Computed values

SnC7 (space group R3, no. 146); GFN1-xTB (tight binding); unit cell volume (hexagonal axes, 24 atoms): 169.4 Å³; volume per atom: 7.057 Å³
In2AlP2As (space group Cm, no. 8); HSE06; unit cell volume: 592.6 Å³; number of atoms in the cell: 24; volume per atom: 24.69 Å³
Nb5O12 (space group I-4, no. 82); r²SCAN; unit cell volume (34 atoms): 460.7 Å³
LiAlSi2N4 (space group Pc); r²SCAN; unit cell volume (16 atoms): 155.0 Å³